Hf₃O₃N₂ in Cmcm, substitutional Cr on the Hf site, site 8f at 0 0.14 0.56; r²SCAN with HSE06 band edges; transition level ε(+/0) measured from the VBM: 1.18 eV; transition level ε(+/0) measured down from the CBM: 3.40 eV; transition level ε(0/-) measured from the VBM: 1.74 eV; transition level ε(0/-) measured down from the CBM: 2.83 eV; transition level ε(-/2-) measured from the VBM: 3.60 eV; transition level ε(-/2-) measured down from the CBM: 0.98 eV
MgGeO₃ ilmenite, substitutional Sb on the Ge site; DD-RSH-CAM; transition level ε(+/-) measured from the VBM: 6.54 eV; transition level ε(+/-) measured down from the CBM: 1.14 eV
CsPrS2 in R-3m, interstitial H; r²SCAN+rVV10 with HSE06 band edges (remark: 4f levels left out); transition level ε(+/-) measured from the VBM: 2.08 eV; transition level ε(+/-) measured down from the CBM: 0.92 eV
ZnSb2O4 in P42/mbc, interstitial O; r²SCAN with HSE06 band edges (remark: further charges may be stable); transition level ε(2+/0) measured from the VBM: 1.14 eV; transition level ε(2+/0) measured down from the CBM: 2.49 eV; transition level ε(0/2-) measured from the VBM: 2.15 eV; transition level ε(0/2-) measured down from the CBM: 1.47 eV
AgMg₂GaS₄ in I-42m, S monovacancy; r²SCAN with HSE06 band edges; transition level ε(2+/0) measured from the VBM: 1.23 eV; transition level ε(2+/0) measured down from the CBM: 2.04 eV; transition level ε(0/-) measured from the VBM: 3.06 eV; transition level ε(0/-) measured down from the CBM: 0.21 eV
Ta₂RuPtSn₂ in I-42d, Sn monovacancy; DFT-HSE06; transition level ε(-/2-) measured from the VBM: 0.92 eV; transition level ε(-/2-) measured down from the CBM: 0.53 eV; transition level ε(2-/3-) measured from the VBM: 1.22 eV; transition level ε(2-/3-) measured down from the CBM: 0.23 eV; transition level ε(3-/4-) measured from the VBM: 1.36 eV; transition level ε(3-/4-) measured down from the CBM: 0.09 eV
Ge₃SeS₂ in P2₁/m, interstitial S; r²SCAN+rVV10 with HSE06 band edges (remark: further charges may be stable); transition level ε(0/2-) measured from the VBM: 0.72 eV; transition level ε(0/2-) measured down from the CBM: 0.18 eV
a-WO (atomic ratio W:O = 25:75), F interstitial, mean over sites; DFT-HSE06 (remark: this method failed its lab check; a learned potential made the glass); transition level ε(0/-) measured from the VBM: 0.99 eV; transition level ε(0/-) measured down from the CBM: 2.78 eV